| Formula | Symmetry | Case | lab value | Functional | Sommerfeld coefficient [mJ/(mol K²)] |
|---|---|---|---|---|---|
| Mo₂Ta₅ | I4/mmm, #139 | - | - | PBEsol+DMFT | 16.856 |
| Ti2SSe3 | Pm | -3% uniaxial strain along [100] | - | PBEsol+DMFT | 2.652 |
| Ni₂WTa₃ | Fmm2, #42 | - | - | PBEsol+DMFT | 12.996 |
| Hf4MnCu | P4/mmm | -1% uniaxial strain along [100] | - | PBEsol+DMFT | 30.480 |
| MoTaSi | - | (010)-oriented film, about 12 Å thick ({100} on the underlying tetragonal axes) | - | PBEsol+DMFT | 4.569 |
| Heusler SnFe₂Ti | Fm3̄m, #225 | - | - | PBEsol+DMFT | 1.428 |
| Cr8Pt | I4/mmm | on the lattice of V8Pt | - | PBEsol+DMFT | 40.140 |
| RhPt | Pmmn, #59 | - | - | PBEsol+DMFT | 9.524 |
| RuB | Immm, #71 | - | - | PBEsol+DMFT | 1.588 |
| V5TaSiC3 | P3m1 | - | - | PBEsol+DMFT | 31.41 |
| Co₅Cu | P6̄2m, #189 | - | - | PBEsol+DMFT | 117.12 |
| PdPtRu₆ | Fm3̄m, #225 | - | - | PBEsol+DMFT | 27.504 |
| Ni₃N | P6₃22, #182 | - | - | PBEsol+DMFT | 7.988 |
| GaCu₂Pd₄Y | R3̄m, #166 | - | - | PBEsol+DMFT | 8.216 |
| Al₄Ni₂CoIr | Amm2, #38 | - | - | PBEsol+DMFT | 12.088 |
| CuPt-type AgPd | - | - | - | PBEsol+DMFT | 1.232 |
| Co₄HfSc | F4̄3m, #216 | - | - | PBEsol+DMFT | 21.348 |
| ZnRu₂La₂ | Immm, #71 | - | - | PBEsol+DMFT | 11.515 |
| Ni₂Pt₃Co(1 0 0) surface | C2/m, #12 | 19.4 Å film | - | PBEsol+DMFT | 93.24 |
| IrTiP | P6̄2m, #189 | - | - | PBEsol+DMFT | 7.116 |
| Au₃Ni₄ | I4/mmm, #139 | - | - | PBEsol+DMFT | 84.07 |
| V6C3N | R3 | on the lattice of Ta6C3N | - | PBEsol+DMFT | 41.14 |
| Nb₂TiSi₆ | C222, #21 | - | - | PBEsol+DMFT | 5.841 |
| Al₆Cu₃LiNi₂Y₆ | P6̄, #174 | - | - | PBEsol+DMFT | 34.09 |
| Fe₂CuNb₃ | P4/mmm, #123 | - | - | PBEsol+DMFT | 43.728 |
| Pt3Ni4Cu | I4/mmm | at 5 GPa | - | PBEsol+DMFT | 51.872 |
| Co₃B | I4̄2m, #121 | - | Co3B (Pnma): Sommerfeld coefficient = 21.148 mJ/(mol K²) | PBEsol+DMFT | 39.464 |
| Co₂C | Pnnm, #58 | - | - | PBEsol+DMFT | 9.624 |
| Ni₂TaTe₃ | P2₁/m, #11 | two-dimensional crystal, 1 layer | - | PBEsol+DMFT | 6.486 |
| HfMoC2 | P63/mmc | - | - | PBEsol+DMFT | 0.288 |
| NbHf₂CrN₄ | C2/m, #12 | on the lattice of CrTi2NbN4 | - | PBEsol+DMFT | 15.728 |
| RhPd | I41/amd | +1% uniaxial strain along [001] | - | PBEsol+DMFT | 10.650 |